Calculated properties

With PET-OMAD-S (machine-learned potential), we obtain for monoclinic BaMg2As2 (space group C2/m) a linear CTE α_avg (300 K) of 14.21 10⁻⁶/K, a Grüneisen γ(300 K) of 1.343, a heat capacity Cp at 300 K of 119.90 J/(mol K) and an absolute entropy at 298.15 K of 175.70 J/(mol K).